1. Mn4AlGeC2 (P-6m2): DFT (r2SCAN) largest spin moment within a sphere 2.26 μB, mean spin splitting in the top 1 eV of filled states 0.023 eV, mean spin splitting in the bottom 1 eV of empty states 0.017 eV, largest spin polarisation of a current 0.0 %, best other order less best altermagnet 7.1 meV per magnetic atom
2. monoclinic Mn2Rh3Ir2 (C2/m): DFT (r2SCAN) largest spin moment within a sphere 3.62 μB
3. Mg5MnSe6 (C2/m): DFT (r2SCAN) largest spin moment within a sphere 4.45 μB
4. tetragonal LiFe2F6 (P42/mnm): r²SCAN+U largest spin moment within a sphere 3.81 μB, mean spin splitting in the top 1 eV of filled states 0.009 eV, mean spin splitting in the bottom 1 eV of empty states 0.008 eV, best other order less best altermagnet 16 meV per magnetic atom
5. orthorhombic Mn6SiB2 (Immm): DFT (r2SCAN) largest spin moment within a sphere 2.95 μB, best other order less best altermagnet -62 meV per magnetic atom
6. tetragonal Ca3Ni2O6 (I4/mmm): r²SCAN+U largest spin moment within a sphere 1.02 μB
7. NaFe(SeO4)2 (C2/m): r²SCAN+U largest spin moment within a sphere 4.02 μB
8. tetragonal ThCmO4 (I41/amd): DFT (r2SCAN) largest spin moment within a sphere 5.86 μB
9. MnPF (P-1): DFT (r2SCAN) largest spin moment within a sphere 3.84 μB
10. monoclinic SrPd2F8 (C2/m): DFT (r2SCAN) largest spin moment within a sphere 0.53 μB
11. MnPd6Zn3 (P21/m): DFT (r2SCAN) largest spin moment within a sphere 4.21 μB
12. Ti8WBi2 (C2/m): DFT (r2SCAN) largest spin moment within a sphere 0.87 μB